Compound; Space group; Case; Theory; Sommerfeld constant [mJ/(mol K²)]
V2CS2; P-3m1; nanosheet, 1 layer; PBEsol+DMFT; 4.280
Nb2MoZn; P4/mmm; -2.25% uniaxial strain along [110]; PBEsol+DMFT; 4.748
La2NiPtGa4Al8; I4/mmm; -; PBEsol+DMFT; 8.30
W4Ni; I4/m; -; PBEsol+DMFT; 10.440
Sc2RuNi; Fm-3m; -; PBEsol+DMFT; 5.128
NbPdGa; Fmm2; -; PBEsol+DMFT; 2.958
CoNiAl5; R3m; -; PBEsol+DMFT; 13.125
VO; P4/nmm; -; PBEsol+DMFT; 5.430